According to r²SCAN with HSE06 band edges, boron at a substitutional site (BGe) in 4H-germanium (at (0, 0, 0.09), Wyckoff 4e, for the growth condition that minimizes the defect's E_f) has a formation energy with Fermi level in mid gap of 0.64 eV.